formula & symmetry & functional & result \\
\hline
Ti12In3Ge & #47 & r²SCAN & energy above hull 32 meV/atom; cohesive energy 4.45 eV/atom; states at Fermi level 0.92 per eV per atom; unenhanced Sommerfeld coefficient 34.9 mJ/(mol K²); density 5.84 g/cm³ \\
ErCd3 & #63 & r²SCAN & energy above hull 0.0 meV/atom; states at Fermi level 0.41 per eV per atom; unenhanced Sommerfeld coefficient 3.84 mJ/(mol K²); density 9.19 g/cm³ \\
Ti5AuSn3 & #46 & r²SCAN & energy above hull 5 meV/atom; cohesive energy 4.48 eV/atom; states at Fermi level 0.68 per eV per atom; unenhanced Sommerfeld coefficient 14.40 mJ/(mol K²); density 7.85 g/cm³; formation energy with spin-orbit coupling -0.415 eV/atom \\
Lu2In & #194 & r²SCAN & energy above hull 0.0 meV/atom; cohesive energy 4.10 eV/atom; states at Fermi level 0.93 per eV per atom; unenhanced Sommerfeld coefficient 6.57 mJ/(mol K²); density 9.91 g/cm³ \\
CaNbSn & #139 & PBEsol+DMFT & electronic heat capacity coefficient γ 5.472 mJ/(mol K²) \\
Sc2MnGeSi & C2/m & r²SCAN & energy above hull 0.0 meV/atom; cohesive energy 4.74 eV/atom; states at Fermi level 0.35 per eV per atom; unenhanced Sommerfeld coefficient 4.10 mJ/(mol K²); density 4.65 g/cm³ \\
RhCu3Al6 & #156 & r²SCAN & energy above hull 0.0 meV/atom; cohesive energy 4.31 eV/atom; states at Fermi level 0.16 per eV per atom; unenhanced Sommerfeld coefficient 3.8 mJ/(mol K²); density 5.11 g/cm³ \\
Mg2(SeO3)F2 & #62 & r²SCAN & vibrational entropy (50 K) 5.6 J/(mol K); vibrational entropy (100 K) 29.6 J/(mol K); vibrational entropy (200 K) 91.2 J/(mol K); vibrational entropy (298 K) 145.6 J/(mol K); vibrational entropy (600 K) 265.6 J/(mol K); vibrational entropy (1000 K) 362.4 J/(mol K) \\